Crystal  Space group  Functional  Distance from the electrons' edge to the other spin's [eV]  Electrons' distance to the next band at their edge [eV]  Holes' least distance to the next band, among the states near their edge [eV]  Hole mass in the lightest direction [mₑ]  Distance from the holes' edge to the other spin's [eV]  Holes' distance to the next band at their edge [eV]
SnP2O7  P21/c  a calculation of effective masses (r²SCAN on HSE06's structure, without spin-orbit coupling)  0.00  0.65  0.00  3.31  0.00  0.00